Simulation summary

CoCa2LiN2 (space group #136) by r²SCAN => effective density of states for holes at T = 300 K 4.4e+20 cm⁻³, separation of the two highest valence bands in the VBM spin channel 0.00 eV, energy separation between the spin-up and spin-down valence-band maxima 0.44 eV